Simulation summary

melt-quenched amorphous O-Nb (28.6 at.% Nb, balance O), O_i center, avg. over sites, EF = 0 at the VBM, O2 molecule reference / DFT-r2SCAN (remark: the same calculation in HSE06 failed its lab check; a learned potential made the glass) / defect formation energy E_f in the +1 charge state -0.20 eV / defect formation energy E_f in the 0 charge state 0.69 eV / defect formation energy E_f in the -1 charge state 2.34 eV / defect formation energy E_f in the -2 charge state 3.04 eV
amorphous SnO2, interstitial H, mean over sites, Fermi level at the valence band's top, against H2 molecules / DFT-r2SCAN (remark: the same calculation in HSE06 failed its lab check; a learned potential made the glass) / defect formation energy E_f in the +1 charge state -2.75 eV
amorphous InGaZnO4, P on Ga's site, mean over sites, Fermi level at the valence band's top, against black P and α-Ga / DFT-r2SCAN (remark: the same calculation in HSE06 failed its lab check; a learned potential made the glass; only 1 of 6 sites gave a value) / defect formation energy E_f in the +1 charge state -1.63 eV
amorphous Zr2Al2O7, F on O's site, mean over sites, Fermi level at the valence band's top, against F2 molecules and O2 molecules / DFT-r2SCAN (remark: the same calculation in HSE06 failed its lab check; a learned potential made the glass) / defect formation energy E_f in the +1 charge state -2.56 eV / defect formation energy E_f in the 0 charge state 1.00 eV / defect formation energy E_f in the -1 charge state 4.93 eV
melt-quenched amorphous O-Zn-Sn (20 at.% Zn and 20 at.% Sn, balance O), Mg_Zn center, averaged over sites, EF − Ev = 0, μ(Mg) = E(hcp Mg) and μ(Zn) = E(hcp Zn) per atom / DFT-r2SCAN (remark: the same calculation in HSE06 failed its lab check; a learned potential made the glass) / defect formation energy E_f in the +1 charge state -2.56 eV / defect formation energy E_f in the 0 charge state -2.61 eV
amorphous SrTiO3, interstitial C, mean over sites, Fermi level at the valence band's top, against graphite / DFT-r2SCAN (remark: the same calculation in HSE06 failed its lab check; a learned potential made the glass) / defect formation energy E_f in the -2 charge state 9.63 eV / defect formation energy E_f in the -3 charge state 13.35 eV / defect formation energy E_f in the -4 charge state 16.83 eV
melt-quenched amorphous Si3N4, B_Si center, site-averaged, EF at the VBM, referenced to α-rhombohedral B and elemental Si / DFT-r2SCAN (remark: the same calculation in HSE06 failed its lab check in oxides; a learned potential made the glass) / defect formation energy E_f in the 0 charge state 1.60 eV / defect formation energy E_f in the -1 charge state 1.90 eV
melt-quenched amorphous O-Y (40 at.% Y, balance O), C_Y center, mean over sites, EF = EV, reference phases graphite and hcp-Y / DFT-r2SCAN (remark: the same calculation in HSE06 failed its lab check; a learned potential made the glass) / defect formation energy E_f in the +1 charge state 5.14 eV / defect formation energy E_f in the 0 charge state 8.66 eV / defect formation energy E_f in the -1 charge state 10.30 eV
melt-quenched amorphous O-La-Al (20 at.% La and 20 at.% Al, balance O), V_Al center, site-averaged, EF at VBM, μ_Al from fcc Al / DFT-r2SCAN (remark: the same calculation in HSE06 failed its lab check; a learned potential made the glass) / defect formation energy E_f in the -1 charge state 10.43 eV / defect formation energy E_f in the -2 charge state 11.87 eV / defect formation energy E_f in the -3 charge state 12.65 eV
melt-quenched amorphous O-Al-Mg (28.6 at.% Al and 14.3 at.% Mg, balance O), N_i center, avg. over sites, EF = 0 at the VBM, N2 molecule reference / DFT-HSE06 (remark: this method failed its lab check; a learned potential made the glass) / defect formation energy E_f in the +1 charge state 1.85 eV / defect formation energy E_f in the 0 charge state 4.08 eV / defect formation energy E_f in the -1 charge state 6.56 eV / defect formation energy E_f in the -2 charge state 9.94 eV / defect formation energy E_f in the -3 charge state 13.06 eV
rocksalt barium oxide, neutral V_O center, q=0 / DFT-r2SCAN (remark: this method missed its lab check) / E_form vs. ½ O2(g) 6.42 eV
Ga2O3, neutral O vacancy (on the site with bonds of Ga 1.84, Ga 1.84, Ga 1.94 Å), β-phase, charge 0 / DFT-r2SCAN (remark: this method missed its lab check) / E_form vs. ½ O2(g) 4.34 eV